InP3 [R-3m], holes by r2SCAN+SOC (remark: The undoped crystal's own electrons and holes change the coefficient by 10 μV/K or more up to 10²¹ per cm³ at 300 K, up to 10²¹ at 600 K and up to 10²¹ at 900 K, and the second set's often at heavier doping and lower temperature too. Those values hang on the overlap, and on giving electrons and holes the same relaxation time. r2SCAN can close a real gap. HSE06 gives these bands no gap) → Seebeck coefficient S at T = 600 K and doping concentration 1e+18 cm⁻³ 23 μV/K, Seebeck coefficient S at T = 600 K and doping concentration 1e+19 cm⁻³ 23 μV/K, Seebeck coefficient S at T = 600 K and doping concentration 1e+20 cm⁻³ 28 μV/K, Seebeck coefficient S at T = 600 K and doping concentration 1e+21 cm⁻³ 43 μV/K
wurtzite magnesium telluride [P63mc], hole transport by r2SCAN+SOC → Seebeck coefficient S at T = 600 K and doping concentration 1e+18 cm⁻³ 647 μV/K, Seebeck coefficient S at T = 600 K and doping concentration 1e+19 cm⁻³ 449 μV/K, Seebeck coefficient S at T = 600 K and doping concentration 1e+20 cm⁻³ 255 μV/K, Seebeck coefficient S at T = 600 K and doping concentration 1e+21 cm⁻³ 94 μV/K
rhombohedral Cu3ScS3 (copper scandium sulfide) [R-3], hole transport by r2SCAN+SOC (remark: The undoped crystal's own electrons and holes change the coefficient by 10 μV/K or more up to 10¹⁸ per cm³ at 900 K, and the second set's often at heavier doping and lower temperature too. Those values hang on the gap, and on giving electrons and holes the same relaxation time. r2SCAN usually makes a gap too narrow. HSE06 gives these bands a gap of 1.95 eV) → Seebeck coefficient S at T = 600 K and doping concentration 1e+18 cm⁻³ 667 μV/K, Seebeck coefficient S at T = 600 K and doping concentration 1e+19 cm⁻³ 470 μV/K, Seebeck coefficient S at T = 600 K and doping concentration 1e+20 cm⁻³ 281 μV/K, Seebeck coefficient S at T = 600 K and doping concentration 1e+21 cm⁻³ 124 μV/K
marcasite-type iron diphosphide, conduction electrons by HSE06+SOC → Seebeck coefficient S at T = 600 K and doping concentration 1e+18 cm⁻³ -667 μV/K, Seebeck coefficient S at T = 600 K and doping concentration 1e+19 cm⁻³ -469 μV/K, Seebeck coefficient S at T = 600 K and doping concentration 1e+20 cm⁻³ -275 μV/K, Seebeck coefficient S at T = 600 K and doping concentration 1e+21 cm⁻³ -114 μV/K
chalcopyrite AlInAs2, hole transport by r2SCAN+SOC → Seebeck coefficient S at T = 600 K and doping concentration 1e+18 cm⁻³ 589 μV/K, Seebeck coefficient S at T = 600 K and doping concentration 1e+19 cm⁻³ 393 μV/K, Seebeck coefficient S at T = 600 K and doping concentration 1e+20 cm⁻³ 212 μV/K, Seebeck coefficient S at T = 600 K and doping concentration 1e+21 cm⁻³ 90 μV/K
monoclinic Na5Zr2F13 (sodium zirconium fluoride) [C2/m], conduction electrons by r2SCAN+SOC (remark: The electrons are so heavy that they may hop rather than move in bands, which the calculation assumes) → Seebeck coefficient S at T = 600 K and doping concentration 1e+18 cm⁻³ -777 μV/K, Seebeck coefficient S at T = 600 K and doping concentration 1e+19 cm⁻³ -579 μV/K, Seebeck coefficient S at T = 600 K and doping concentration 1e+20 cm⁻³ -380 μV/K, Seebeck coefficient S at T = 600 K and doping concentration 1e+21 cm⁻³ -180 μV/K
monoclinic monopotassium phosphoramidate [P21/c], conduction electrons by HSE06+SOC → Seebeck coefficient S at T = 600 K and doping concentration 1e+18 cm⁻³ -508 μV/K, Seebeck coefficient S at T = 600 K and doping concentration 1e+19 cm⁻³ -312 μV/K, Seebeck coefficient S at T = 600 K and doping concentration 1e+20 cm⁻³ -135 μV/K
Cu2MgSiSe2S2 [Fmm2], electrons by r2SCAN+SOC → Seebeck coefficient S at T = 600 K and doping concentration 1e+18 cm⁻³ -405 μV/K, Seebeck coefficient S at T = 600 K and doping concentration 1e+19 cm⁻³ -216 μV/K, Seebeck coefficient S at T = 600 K and doping concentration 1e+20 cm⁻³ -93 μV/K
orthorhombic tantalum pentoxide [Pmma], conduction electrons by r2SCAN+SOC → Seebeck coefficient S at T = 600 K and doping concentration 1e+18 cm⁻³ -574 μV/K, Seebeck coefficient S at T = 600 K and doping concentration 1e+19 cm⁻³ -378 μV/K, Seebeck coefficient S at T = 600 K and doping concentration 1e+20 cm⁻³ -194 μV/K, Seebeck coefficient S at T = 600 K and doping concentration 1e+21 cm⁻³ -84 μV/K
Ba2SrB6O12 [R-3c], holes by HSE06+SOC → Seebeck coefficient S at T = 600 K and doping concentration 1e+18 cm⁻³ 752 μV/K, Seebeck coefficient S at T = 600 K and doping concentration 1e+19 cm⁻³ 553 μV/K, Seebeck coefficient S at T = 600 K and doping concentration 1e+20 cm⁻³ 354 μV/K, Seebeck coefficient S at T = 600 K and doping concentration 1e+21 cm⁻³ 150 μV/K
tetragonal SBN50 [P4/mmm], conduction electrons by HSE06+SOC → Seebeck coefficient S at T = 600 K and doping concentration 1e+18 cm⁻³ -649 μV/K, Seebeck coefficient S at T = 600 K and doping concentration 1e+19 cm⁻³ -452 μV/K, Seebeck coefficient S at T = 600 K and doping concentration 1e+20 cm⁻³ -263 μV/K, Seebeck coefficient S at T = 600 K and doping concentration 1e+21 cm⁻³ -104 μV/K
La2S3 [Pnma], electrons by r2SCAN+SOC → Seebeck coefficient S at T = 600 K and doping concentration 1e+18 cm⁻³ -492 μV/K, Seebeck coefficient S at T = 600 K and doping concentration 1e+19 cm⁻³ -297 μV/K, Seebeck coefficient S at T = 600 K and doping concentration 1e+20 cm⁻³ -121 μV/K
rhombohedral InAlSb2 (indium aluminum antimonide) [R3m], hole transport by HSE06+SOC → Seebeck coefficient S at T = 600 K and doping concentration 1e+18 cm⁻³ 461 μV/K, Seebeck coefficient S at T = 600 K and doping concentration 1e+19 cm⁻³ 276 μV/K, Seebeck coefficient S at T = 600 K and doping concentration 1e+20 cm⁻³ 138 μV/K
monoclinic CaBiCuS3 (calcium bismuth copper sulfide) [P21/m], hole transport by HSE06+SOC → Seebeck coefficient S at T = 600 K and doping concentration 1e+18 cm⁻³ 674 μV/K, Seebeck coefficient S at T = 600 K and doping concentration 1e+19 cm⁻³ 475 μV/K, Seebeck coefficient S at T = 600 K and doping concentration 1e+20 cm⁻³ 274 μV/K, Seebeck coefficient S at T = 600 K and doping concentration 1e+21 cm⁻³ 62 μV/K
triclinic TaSeO5 [P1], conduction electrons by HSE06+SOC → Seebeck coefficient S at T = 600 K and doping concentration 1e+18 cm⁻³ -656 μV/K, Seebeck coefficient S at T = 600 K and doping concentration 1e+19 cm⁻³ -458 μV/K, Seebeck coefficient S at T = 600 K and doping concentration 1e+20 cm⁻³ -266 μV/K, Seebeck coefficient S at T = 600 K and doping concentration 1e+21 cm⁻³ -99 μV/K
SbAs3Se6 [P21/m], holes by HSE06+SOC → Seebeck coefficient S at T = 600 K and doping concentration 1e+18 cm⁻³ 622 μV/K, Seebeck coefficient S at T = 600 K and doping concentration 1e+19 cm⁻³ 425 μV/K, Seebeck coefficient S at T = 600 K and doping concentration 1e+20 cm⁻³ 230 μV/K, Seebeck coefficient S at T = 600 K and doping concentration 1e+21 cm⁻³ 62 μV/K